DFT results

| crystal | space group | case | functional | remark | result |
|---|---|---|---|---|---|
| AgCd2AlTe4 | I-42m | interstitial S | r2SCAN+rVV10, against HSE06's band edges | - | acceptor energy level E_A measured from the top of the valence band 1.65 eV; distance of the deepest charge transition level from the closer band edge 0.18 eV |
| In₂BP₃O₁₂ | P6₃/m, #176 | conduction electrons | HSE06 + SOC | - | Seebeck coefficient (1e+18 cm⁻³ doping, 900 K) -563 μV/K; Seebeck coefficient (1e+19 cm⁻³ doping, 900 K) -366 μV/K; Seebeck coefficient (1e+20 cm⁻³ doping, 900 K) -180 μV/K |
| Tl₅Pb₄ | I4/mmm, #139 | - | DFT-r2SCAN | - | incompressibility 34 GPa |
| Ga2Al2BAs5 | R3m | +1.5% biaxial strain in the (10-10) plane, other dimensions held | PET-OMat-S+D3(BJ) (machine-learned potential) | - | lowest zone-centre optic mode frequency (negative when imaginary) 44.18 cm^-1 |
| CaAgAl₂ | R3̄m, #166 | - | DFT-r2SCAN | - | ρ × λ (worst axis) 22.0 ×10⁻¹⁶ Ω m² |
| SrMg₅Sb₄ | P3̄m1, #164 | - | r2SCAN+rVV10 | - | atomic volume 28 A^3/atom |
| CaCuScSe3 | P21/m | holes | r2SCAN + SOC | The undoped crystal's own electrons and holes change the coefficient by 10 μV/K or more up to 10¹⁸ per cm³ at 600 K and up to 10¹⁹ at 900 K, and the second set's often at heavier doping and lower temperature too. Those values, of which some even have their sign reversed, hang on the gap, and on giving electrons and holes the same relaxation time. r2SCAN usually makes a gap too narrow. HSE06 gives these bands a gap of 1.21 eV | (S²σ/τ)_max at T = 300 K 11 ×10¹⁰ W/(m K² s); (S²σ/τ)_max at T = 600 K 18 ×10¹⁰ W/(m K² s); (S²σ/τ)_max at T = 900 K 22 ×10¹⁰ W/(m K² s) |
| BaAl(PO₄)₂ | P3̄m1, #164 | - | DFT-r2SCAN | - | minimum phosphorus–oxygen bond distance d_min 1.53 Å; minimum aluminum–oxygen bond distance d_min 1.86 Å; minimum barium–oxygen bond distance d_min 2.91 Å |
| ZnIr2S4 | Fd-3m | electrons | HSE06 + SOC | - | Seebeck coefficient (1e+18 cm⁻³ doping, 300 K) -562 μV/K; Seebeck coefficient (1e+19 cm⁻³ doping, 300 K) -365 μV/K; Seebeck coefficient (1e+20 cm⁻³ doping, 300 K) -181 μV/K; Seebeck coefficient (1e+21 cm⁻³ doping, 300 K) -74 μV/K |
| PrMgNi₄H₄ | Pmn2₁, #31 | - | DFT-r2SCAN | - | mean net atomic charge of Pr from Bader analysis 1.57 e; mean net atomic charge of Mg from Bader analysis 1.58 e; mean net atomic charge of Ni from Bader analysis -0.32 e; mean net atomic charge of H from Bader analysis -0.47 e |
| tetragonal GeO₂(110)/trigonal ZrS₂(0001) heterojunction | - | - | r2SCAN+rVV10 with HSE06 band edges | - | valence band discontinuity ΔE_v (positive if higher in the film) -2.58 eV; conduction band discontinuity ΔE_c (positive if higher in the film) -0.503 eV |
| LaIr₂Al₂ | I4/mmm, #139 | - | DFT-r2SCAN | - | density of states at the Fermi energy including spin-orbit interaction 0.54 per eV per atom; atomization energy per atom with SOC 5.67 eV atom⁻¹ |
| divanadium phosphide | Pnma, #62 | - | DFT-r2SCAN | - | vibrational free energy F_vib at T = 50 K 52 meV per atom; vibrational free energy F_vib at T = 100 K 50 meV per atom; vibrational free energy F_vib at T = 200 K 41 meV per atom; vibrational free energy F_vib at T = 298 K 23 meV per atom; vibrational free energy F_vib at T = 600 K -73 meV per atom; vibrational free energy F_vib at T = 1000 K -256 meV per atom |
| B1 LiF(100)/tetragonal BaO₂(001) heterojunction | - | - | r2SCAN+rVV10 with HSE06 band edges | - | valence band discontinuity ΔE_v (positive if higher in the film) -3.81 eV; conduction band discontinuity ΔE_c (positive if higher in the film) 4.19 eV |
| Hf3N4 | C2/m | (100) surface, ending in half a plane of Hf over N, from the bulk band edges | DFT-r2SCAN | - | surface ionization potential 2.4 eV |
| Ba₂Cu₂NiF₁₂ | P1̄, #2 | - | r2SCAN+U | - | energy above the convex hull 0.0 meV per atom; crystal density 5.11 g cm⁻³ |
| Sr₃Ga₃SbSi₂O₁₄ | P321, #150 | V(Ga) defect, in the growth that favours it most | r2SCAN with HSE06 band edges | - | ΔH_f (E_F = E_VBM + E_g/2) 4.84 eV |
| Pb₃SnTe₄ | P4/mmm, #123 | neutral V(Pb) defect, site 2h at 0.5 0.5 0.25, Pb-rich | r2SCAN+rVV10 | - | defect formation energy without geometry optimisation 1.25 eV; variation of the total magnetic moment 0.0 Bohr magnetons |
| CaMgAg₂Al₂ | P3̄m1, #164 | - | DFT-r2SCAN | - | position of the reflectivity dip 560 nm; R_min at the reflectivity dip 52 % |
| In₇P₂As₃Sb₂ | R3m, #160 | -0.75% uniaxial strain along [1-100] | DFT-PBEsol | without LO-TO splitting | top zone-centre optical mode 304 cm^-1 |
| Li3FeF6 | Pna21 | - | r2SCAN+U | - | average on-site force constant of Li 58 N/m; average on-site force constant of Fe 356 N/m; average on-site force constant of F 115 N/m |
| In₂WO₆ | P4₂/mnm, #136 | - | GW (G₀W₀@r2SCAN) | - | calculated minimum direct band gap 3.24 eV; Z factor at the valence band edge 0.74; CBM quasiparticle weight Z 0.80; bandgap calculated with spin–orbit coupling (SOC) 3.23 eV; calculated direct gap E_g,dir with spin-orbit coupling included 3.23 eV |
| LaY2Cu6 | P6/mmm | - | DFT-r2SCAN | - | stiffness matrix element C11 129 GPa; stiffness matrix element C12 89.5 GPa; stiffness matrix element C13 58.7 GPa; stiffness matrix element C33 86.4 GPa; stiffness matrix element C44 14.6 GPa |
| TaIrAl | I4mm, #107 | 193Ir Mössbauer effect | DFT-r2SCAN | - | chemical isomer shift of Ir relative to iridium metal 0.43 mm/s |
| CrTe₅ | P2/m, #10 | - | r2SCAN+rVV10 | - | mean net atomic charge of Cr from Bader analysis 0.97 e; mean net atomic charge of Te from Bader analysis -0.19 e |
| KTa₀.₂₅Sb₀.₇₅O₃–KTa₀.₇₅Sb₀.₂₅O₃ heterointerface, (001) orientation, at the in-plane lattice constant of KTa₀.₇₅Sb₀.₂₅O₃ | - | - | a dielectric-dependent hybrid + SOC | - | valence band discontinuity ΔE_v (positive if higher in the first layer) -0.106 eV; calculated energy gap of the first layer 3.03 eV; calculated energy gap of the second layer 4.12 eV |
| KH2AsO4 | I-42d | - | DFT-r2SCAN | - | atomic volume 13 A^3/atom |
| P63/mmc Ti2AlN(0001) on C2/c GdNbO4(110) | - | - | r2SCAN+rVV10 | - | shortest interatomic distance across the interface 1.94 Å; interface dipole Δ 3.53 eV |
| Sr₂Ni₂In₃ | C2/m, #12 | - | DFT-r2SCAN | - | minimum nickel–indium bond distance d_min 2.62 Å; minimum strontium–nickel bond distance d_min 3.04 Å |
| BaCr2S4 | Pmmn | - | DFT-r2SCAN | - | Ba 5p electron count per atom (filled states) 6.0; normalized first moment of the occupied Ba 5p projected density of states about the VBM -12.72 eV; Cr 3d electron count per atom (filled states) 4.7; normalized first moment of the occupied Cr 3d projected density of states about the VBM -1.88 eV; S 3p electron count per atom (filled states) 4.9; normalized first moment of the occupied S 3p projected density of states about the VBM -2.52 eV |
| KNa2 | P63/mmc | - | DFT-r2SCAN | - | modulus of elasticity in shear 2.2 GPa; elastic modulus 5.8 GPa; Poisson's ratio 0.33; crystal density 0.95 g cm⁻³; modulus of hydrostatic compression 5.7 GPa; universal anisotropy factor A_U 0.00 |
| BaAg₃Si₂ | C2/m, #12 | - | DFT-r2SCAN | - | free-carrier plasma frequency 4.04 eV; root mean square (RMS) electron velocity on the Fermi surface 5.25 ×10⁵ m/s; resistivity–mean free path product (ρλ) 17.2 ×10⁻¹⁶ Ω m²; lowest free-carrier plasma energy 3.06 eV; highest plasma frequency ω_p in any direction 5.04 eV; resistivity scaling figure of merit ρλ for the best axis 11.8 ×10⁻¹⁶ Ω m² |